DFT results

Compound	Symmetry	Theory	Result
TiVAlN	P-6m2	MS-B86bl	unit cell volume 99.48 Å³; number of formula units Z 2
VNbCN	Pmm2	r2SCAN	cell volume V (Z = 2) 92.51 Å³
Al1 In1 S3	Cm	revPBE+D3(BJ)	unit-cell volume (Z = 2) 197.9 Å³
Ag5 In3 O4	C2/m	PBE	unit-cell volume 489.7 Å³; number of atoms in the cell 24; volume per atom 20.40 Å³